## Pd2K3O4 (Cmcm)
r2SCAN results
E_form: -1.2 eV/atom